{"formula": "Sc4NiAu3", "sg": "#123", "xc": "r2SCAN", "interband ε2 at 0.5 eV": 40, "interband ε2 at 0.75 eV": 18, "interband ε2 at 1 eV": 8.8, "interband ε2 at 1.25 eV": 5.3, "interband ε2 at 1.5 eV": 4.5, "interband ε2 at 2 eV": 5.6}
{"formula": "Y4Pt3Zn", "sg": "Imm2", "xc": "r2SCAN", "interband ε2 at 3 eV": 12, "interband ε2 at 5 eV": 6.7}
{"formula": "Pd5AuZn4", "sg": "#123", "xc": "r2SCAN", "interband ε2 at 3 eV": 9.2, "interband ε2 at 5 eV": 6.2}
{"formula": "Ti3InB", "sg": "Pm-3m", "xc": "r2SCAN", "interband ε2 at 0.5 eV": 38, "interband ε2 at 0.75 eV": 15, "interband ε2 at 1 eV": 13, "interband ε2 at 1.25 eV": 12, "interband ε2 at 1.5 eV": 20, "interband ε2 at 2 eV": 26}
{"formula": "Hf3Ni12Sn", "sg": "#123", "xc": "r2SCAN", "interband ε2 at 3 eV": 20, "interband ε2 at 5 eV": 9.0}
{"formula": "Ag5Sb", "sg": "#12", "xc": "r2SCAN", "interband ε2 at 0.5 eV": 29, "interband ε2 at 0.75 eV": 38, "interband ε2 at 1 eV": 48, "interband ε2 at 1.25 eV": 33, "interband ε2 at 1.5 eV": 28, "interband ε2 at 2 eV": 19}
{"formula": "CaMgNi2Ge2", "sg": "#164", "xc": "r2SCAN", "interband ε2 at 0.5 eV": 34, "interband ε2 at 0.75 eV": 34, "interband ε2 at 1 eV": 19, "interband ε2 at 1.25 eV": 14, "interband ε2 at 1.5 eV": 14, "interband ε2 at 2 eV": 11}
{"formula": "Nb14RuPt", "sg": "#65", "xc": "r2SCAN", "interband ε2 at 3 eV": 18, "interband ε2 at 5 eV": 17}
{"formula": "Sc6NiRu5", "sg": "#71", "xc": "r2SCAN", "interband ε2 at 3 eV": 12, "interband ε2 at 5 eV": 13}
{"formula": "Hf2ZrMo", "sg": "#123", "xc": "r2SCAN", "interband ε2 at 0.5 eV": 63, "interband ε2 at 0.75 eV": 59, "interband ε2 at 1 eV": 33, "interband ε2 at 1.25 eV": 21, "interband ε2 at 1.5 eV": 24, "interband ε2 at 2 eV": 15}
{"formula": "TaPd14Cu", "sg": "#123", "xc": "r2SCAN", "interband ε2 at 0.5 eV": 93, "interband ε2 at 0.75 eV": 77, "interband ε2 at 1 eV": 57, "interband ε2 at 1.25 eV": 46, "interband ε2 at 1.5 eV": 32, "interband ε2 at 2 eV": 22}
{"formula": "CaRhGa", "sg": "#129", "xc": "r2SCAN", "interband ε2 at 3 eV": 9.3, "interband ε2 at 5 eV": 5.2}